Calculated properties

Crystal  Symmetry  System  Functional  Remark  Result
RbNa2MnCl6  No. 1  -  r2SCAN+U+rVV10  -  hole mass 18° off the (010) normal 5.2 m₀; m_h at 19° to the (001) plane normal 20 m₀; hole effective mass along a direction 10° from [111] 24 m₀
Ba4Mn3ScO12  R-3m  at 300 K  r2SCAN+U  -  lattice thermal conductivity (k_L) 4.1 W m⁻¹ K⁻¹; lattice thermal conductivity without isotope scattering 4.1 W m⁻¹ K⁻¹; phonon thermal conductivity κ_ph in grains of size 100 nm 2.9 W m⁻¹ K⁻¹; lattice thermal diffusivity 1.6 mm²/s; volumetric specific heat at constant volume 2.51 MJ/(m³ K); anharmonic phonon linewidth as a percentage of phonon frequency (weighted by heat capacity) 1.7
KTi4Cl11  No. 1  -  r2SCAN+U  -  E above hull 0.0 meV atom⁻¹; density 2.51 g/cc
Sb3As2  No. 166  -  r2SCAN+rVV10  -  principal EFG component V_zz at the As site -0.44 ×10²¹ V/m²; quadrupole asymmetry parameter for arsenic 0.00; unsigned quadrupole coupling constant (QCC) of As 3.34 MHz; position of the highest-frequency peak in the arsenic NQR spectrum 1.67 MHz
SrBi2O4  No. 166  [11-20] axis strained by +4.5%, remaining dimensions unchanged  CAM-B3LYP  -  calculated min. direct gap 6.304 eV
Si2(CN2)N2  Aea2  -  r2SCAN  -  E above hull 85 meV atom⁻¹; E_coh 5.93 eV atom⁻¹; density 2.23 g/cc
Li3MnV(PO4)3  No. 2  -  r2SCAN+U  -  E above hull 26 meV atom⁻¹; density 2.99 g/cc
Cu2Pd3O8  No. 31  -  Meep, on r2SCAN+U with the gap of HSE06  -  extinction ratio of the wire grid at 248 nm 39.9 dB; TM transmittance of the wire-grid polarizer at 248 nm 42 %
K2HfH6  P-62m  Rb substituting for K, 16.7% Rb  HSE06  -  calculated largest spacing between adjacent energy levels near the Fermi level 4.822 eV; calculated energy separation between the highest filled and lowest empty states 4.822 eV
Sc3Cu2Zn9  No. 71  -  r2SCAN  -  color coordinate L* 80; CIE 1976 a* coordinate 6; b* 11; CIELAB chroma 12
Au2AlInS4  P2221  -  PET-MAD-S 1.6 (machine-learned potential)  without LO-TO splitting  highest-frequency Γ mode without LO–TO splitting 466 1/cm
C30H14F10  No. 2  -  r2SCAN+rVV10  -  electron DOS mass m_de 1.7 m₀; effective density of states for electrons at T = 300 K 5.4e+19 cm^-3; energy difference between the first and second conduction bands 0.80 eV; m_h* 0.62 m₀; hole density-of-states effective mass 2.0 m₀; effective valence band density of states (300 K) 7.1e+19 cm^-3
Cd4BeS5  No. 82  -  r2SCAN  -  principal EFG component V_zz at the Cd site 3.28 ×10²¹ V/m²; quadrupole asymmetry parameter for cadmium 0.60; principal EFG component V_zz at the Be site 0.012 ×10²¹ V/m²; quadrupole asymmetry parameter for beryllium 0.00; unsigned quadrupole coupling constant (QCC) of Be 0.015 MHz; position of the highest-frequency peak in the beryllium NQR spectrum 0.008 MHz
B-ditantalum pentoxide  No. 15  Ta self-interstitial  r2SCAN with HSE06 band edges  further charges may be stable  trap level E_t − E_v (5+/3+) 3.60 eV; trap depth E_c − E_t (5+/3+) 1.09 eV; trap level E_t − E_v (3+/1+) 3.77 eV; trap depth E_c − E_t (3+/1+) 0.93 eV; trap level E_t − E_v (1+/1−) 4.15 eV; trap depth E_c − E_t (1+/1−) 0.55 eV
GaSb1−xAsx (x = 0.111)  No. 216  chemically disordered alloy  r2SCAN+rVV10  -  mixing enthalpy 9.0 meV atom⁻¹; solid-solution interaction parameter W 0.183 eV per shared site; density 5.58 g/cc; excess volume over the linear Vegard interpolation between end members 0.0 %
RuIn2  No. 70  -  PET-OMAD-S (machine-learned potential)  without LO-TO splitting  highest-frequency Γ mode without LO–TO splitting 223 1/cm
BaHo2CoO5  No. 62  -  r2SCAN+U shifted to the HSE06 gap  -  n_∞ 2.02; high-frequency dielectric constant ε_∞ 4.08; index of refraction at 589 nm 2.06; birefringence Δn at long wavelengths 0.035; birefringence at 589 nm 0.040; Abbe number V_d 35
Rb2LiAlH6  No. 164  -  r2SCAN + SOC  -  r2SCAN-calculated gap including spin-orbit effects 3.07 eV
AgVTe4  No. 12  -  r2SCAN+rVV10  -  average volume per atom 27.6 A^3/atom
β-beryllium monoxide  -  Be self-interstitial  HSE06  further charges may be stable  trap level E_t − E_v (2+/0) 6.69 eV; trap depth E_c − E_t (2+/0) 2.45 eV; trap level E_t − E_v (0/2−) 7.74 eV; trap depth E_c − E_t (0/2−) 1.40 eV; trap level E_t − E_v (2−/3−) 8.09 eV; trap depth E_c − E_t (2−/3−) 1.05 eV
Im-3m Fe(100) on C2/c NdB3O6(10-1)  -  -  r2SCAN+rVV10  this method failed a lab check: work of separation  work of interfacial separation 0.819 J m-2
Ce4B2N5  No. 12  -  r2SCAN  -  largest sphere-integrated spin magnetic moment 0.70 μ_B
CaGa2S2Te2  No. 5  -  AK13  -  average high-frequency dielectric constant 5.144; direction-averaged n(0) 2.268
Lu2Ir3Si5  No. 72  -  r2SCAN  -  PDOS(E_F) of lutetium 5d orbitals per eV per atom of Lu 0.37; PDOS(E_F) of lutetium 4f orbitals per eV per atom of Lu 0.002; PDOS(E_F) of iridium 5d orbitals per eV per atom of Ir 0.27; PDOS(E_F) of silicon 3p orbitals per eV per atom of Si 0.21